Computed values

When the tungsten iron aluminum boride W2Fe5AlB2 (No. 127) is calculated with DFT-r2SCAN, the distance to the convex hull is 136 meV/atom, the atomisation energy per atom is 5.66 eV/atom, the Fermi-level density of states is 0.34 per eV per atom, the band-structure Sommerfeld coefficient γ_band is 8.1 mJ/(mol K²), the theoretical density is 11.07 g/cm3 and the ΔHf (incl. SOC) is -0.126 eV/atom. When Pd5ZnP (P4/mmm) is calculated with DFT-r2SCAN, the distance to the convex hull is 0.0 meV/atom, the atomisation energy per atom is 4.13 eV/atom, the Fermi-level density of states is 0.30 per eV per atom, the band-structure Sommerfeld coefficient γ_band is 4.90 mJ/(mol K²) and the theoretical density is 10.13 g/cm3. We ran DFT-r2SCAN on Zr2NiAs (P21/m) and found that its distance to the convex hull is 0.0 meV/atom, its atomisation energy per atom is 5.66 eV/atom, its Fermi-level density of states is 0.62 per eV per atom, its band-structure Sommerfeld coefficient γ_band is 5.84 mJ/(mol K²) and its theoretical density is 7.44 g/cm3. When MgAgSb (F-43m) is calculated with DFT-r2SCAN, the heat capacity at constant pressure (300 K) is 74.64 J/(mol K) and the S(298.15 K) is 119.61 J/(mol K). We ran DFT-r2SCAN on ordered Hf0.5Zr0.5O2 (No. 2) and found that its Cv(50 K) is 6.6 J/(mol K), its Cv(100 K) is 20.7 J/(mol K), its Cv(200 K) is 43.8 J/(mol K), its Cv(298 K) is 56.4 J/(mol K), its Cv(600 K) is 69.0 J/(mol K) and its Cv(1000 K) is 72.6 J/(mol K). When CaAuInGa intermetallic (No. 38) is calculated with DFT-r2SCAN, the distance to the convex hull is 27 meV/atom, the atomisation energy per atom is 3.30 eV/atom, the Fermi-level density of states is 0.26 per eV per atom, the band-structure Sommerfeld coefficient γ_band is 2.48 mJ/(mol K²), the theoretical density is 8.10 g/cm3 and the ΔHf (incl. SOC) is -0.628 eV/atom. We ran r2SCAN+rVV10 on the sodium protactinium plutonium selenide Na2Pa2PuSe6 (No. 12) and found that its distance to the convex hull is 58 meV/atom, its atomisation energy per atom is 4.88 eV/atom, its Fermi-level density of states is 0.37 per eV per atom, its band-structure Sommerfeld coefficient γ_band is 9.7 mJ/(mol K²), its theoretical density is 6.48 g/cm3 and its ΔHf (incl. SOC) is -1.602 eV/atom. When CaScO(BO3) (Pnma) is calculated with r2SCAN, harmonic, at constant volume, the harmonic phonon specific heat Cph at 298 K using the r2SCAN functional is 119.0 J/(mol K). We ran DFT-r2SCAN on the strontium palladium phosphide Sr2Pd4P3 (No. 119) and found that its distance to the convex hull is 0.0 meV/atom, its atomisation energy per atom is 4.32 eV/atom, its Fermi-level density of states is 0.35 per eV per atom, its band-structure Sommerfeld coefficient γ_band is 7.38 mJ/(mol K²) and its theoretical density is 6.72 g/cm3. When Ca2Rh2As (C2/c) is calculated with DFT-r2SCAN, the distance to the convex hull is 56 meV/atom, the atomisation energy per atom is 4.39 eV/atom, the Fermi-level density of states is 0.19 per eV per atom, the band-structure Sommerfeld coefficient γ_band is 2.20 mJ/(mol K²) and the theoretical density is 5.90 g/cm3. We ran PBEsol+DMFT on Ir4Ni2Pd3 intermetallic (No. 71) and found that its electronic specific-heat coefficient γ is 34.992 mJ/(mol K²). We ran DFT-r2SCAN on the calcium magnesium silicide CaMgSi2 (No. 62) and found that its distance to the convex hull is 27 meV/atom, its atomisation energy per atom is 3.65 eV/atom, its Fermi-level density of states is 0.19 per eV per atom, its band-structure Sommerfeld coefficient γ_band is 1.84 mJ/(mol K²) and its theoretical density is 2.38 g/cm3. When NdZrIr intermetallic (No. 62) is calculated with r2SCAN, harmonic, the upper edge divided by lower edge of the lowest-frequency gap in the r2SCAN phonon spectrum (set to 1 without a gap) is 1.06, the zero-point energy (ZPE) calculated with r2SCAN is 21.9 meV/atom and the DFT (r2SCAN) vibrational entropy at T = 298 K is 126.0 J/(mol K). When YTi2Al6 intermetallic (No. 191) is calculated with PBEsol+DMFT, the electronic specific-heat coefficient γ is 13.347 mJ/(mol K²). We ran r2SCAN+rVV10 on Hf0.53Ba0.35Zr0.12O1.65 glass (remark: a learned potential made the glass) and found that its vibrational entropy S_vib at room temperature is 2.91 k_B per atom and its zero point energy EZP is 59.1 meV/atom. When the calcium yttrium copper silicide CaYCu4Si4 (No. 123) is calculated with DFT-r2SCAN, the distance to the convex hull is 0.0 meV/atom, the atomisation energy per atom is 4.58 eV/atom, the Fermi-level density of states is 0.24 per eV per atom, the band-structure Sommerfeld coefficient γ_band is 5.7 mJ/(mol K²) and the theoretical density is 5.21 g/cm3. We ran DFT-r2SCAN on Ni4Zn9 intermetallic (No. 217) and found that its distance to the convex hull is 68 meV/atom, its atomisation energy per atom is 2.60 eV/atom, its Fermi-level density of states is 0.57 per eV per atom, its band-structure Sommerfeld coefficient γ_band is 17.6 mJ/(mol K²) and its theoretical density is 8.19 g/cm3. When BeGeN2 (No. 33) is calculated with r2SCAN, harmonic, the upper edge divided by lower edge of the lowest-frequency gap in the r2SCAN phonon spectrum (set to 1 without a gap) is 1.24, the zero-point energy (ZPE) calculated with r2SCAN is 101.4 meV/atom and the DFT (r2SCAN) vibrational entropy at T = 298 K is 40.8 J/(mol K). When ordered ZrCuSn0.5Si0.5As (No. 115) is calculated with DFT-r2SCAN, the distance to the convex hull is 111 meV/atom, the atomisation energy per atom is 4.68 eV/atom, the Fermi-level density of states is 0.14 per eV per atom, the band-structure Sommerfeld coefficient γ_band is 1.28 mJ/(mol K²), the theoretical density is 7.29 g/cm3 and the ΔHf (incl. SOC) is -0.580 eV/atom. When YIrZn intermetallic (No. 189) is calculated with DFT-r2SCAN, the distance to the convex hull is 20 meV/atom, the atomisation energy per atom is 4.97 eV/atom, the Fermi-level density of states is 0.44 per eV per atom, the band-structure Sommerfeld coefficient γ_band is 3.15 mJ/(mol K²), the theoretical density is 10.16 g/cm3 and the ΔHf (incl. SOC) is -0.706 eV/atom. When amorphous Hf93La7 oxide is calculated with r2SCAN+rVV10 (remark: a learned potential made the glass), the vibrational entropy S_vib at room temperature is 2.50 k_B per atom and the zero point energy EZP is 66.3 meV/atom. We ran DFT-r2SCAN on ordered Hf0.25Ti0.75N (No. 221) and found that its distance to the convex hull is 37 meV/atom, its atomisation energy per atom is 6.85 eV/atom, its Fermi-level density of states is 0.41 per eV per atom, its band-structure Sommerfeld coefficient γ_band is 1.92 mJ/(mol K²), its theoretical density is 7.76 g/cm3 and its ΔHf (incl. SOC) is -1.899 eV/atom. When TaMn2Ga intermetallic (No. 123) is calculated with PBEsol+DMFT, the electronic specific-heat coefficient γ is 62.32 mJ/(mol K²). When Mo5Fe intermetallic (No. 65) is calculated with DFT-r2SCAN, the distance to the convex hull is 99 meV/atom, the atomisation energy per atom is 5.37 eV/atom, the Fermi-level density of states is 0.64 per eV per atom, the band-structure Sommerfeld coefficient γ_band is 9.06 mJ/(mol K²) and the theoretical density is 9.82 g/cm3. When the tantalum nickel boride Ta4NiB (No. 124) is calculated with DFT-r2SCAN, the distance to the convex hull is 31 meV/atom, the atomisation energy per atom is 7.52 eV/atom, the Fermi-level density of states is 0.45 per eV per atom, the band-structure Sommerfeld coefficient γ_band is 6.30 mJ/(mol K²), the theoretical density is 15.16 g/cm3 and the ΔHf (incl. SOC) is -0.411 eV/atom. When Gd2TeS2 (No. 164) is calculated with r2SCAN+rVV10, the S_vib at 50 K is 27.0 J/(mol K), the S_vib at 100 K is 72.0 J/(mol K), the S_vib at 200 K is 140.0 J/(mol K), the S_vib at 298 K is 185.5 J/(mol K), the S_vib at 600 K is 270.0 J/(mol K) and the S_vib at 1000 K is 333.0 J/(mol K). We ran PBEsol+DMFT on the titanium vanadium carbide Ti2V2C3 (No. 166) and found that its electronic specific-heat coefficient γ is 15.729 mJ/(mol K²). When the dysprosium nickel gallium selenide Dy3NiGaSe7 (No. 173) is calculated with DFT-r2SCAN, the S_vib at 50 K is 65 J/(mol K), the S_vib at 100 K is 182 J/(mol K), the S_vib at 200 K is 355 J/(mol K), the S_vib at 298 K is 468 J/(mol K), the S_vib at 600 K is 673 J/(mol K) and the S_vib at 1000 K is 824 J/(mol K). We ran PBEsol+DMFT on the (110) surface of V4Pt5Au (P4/mmm) (3.8 Å film) and found that its electronic specific-heat coefficient γ is 49.26 mJ/(mol K²). When PbBiO2Cl (No. 63) is calculated with DFT-r2SCAN, the S_vib at 50 K is 26.5 J/(mol K), the S_vib at 100 K is 67.0 J/(mol K), the S_vib at 200 K is 126.5 J/(mol K), the S_vib at 298 K is 169.0 J/(mol K), the S_vib at 600 K is 250.5 J/(mol K) and the S_vib at 1000 K is 313.0 J/(mol K). When Y7Au3 (P63mc) is calculated with DFT-r2SCAN, the distance to the convex hull is 41 meV/atom, the atomisation energy per atom is 4.51 eV/atom, the Fermi-level density of states is 0.88 per eV per atom, the band-structure Sommerfeld coefficient γ_band is 20.8 mJ/(mol K²), the theoretical density is 7.14 g/cm3 and the ΔHf (incl. SOC) is -0.634 eV/atom. When SiCNH glass (atomic ratio Si:C:N:H = 48:18:6:28, mass density 1.951 g cm⁻³) is calculated with r2SCAN+rVV10 (remark: a learned potential made the glass; the alloy has partly unmixed), the vibrational entropy S_vib at room temperature is 1.61 k_B per atom and the zero point energy EZP is 133 meV/atom.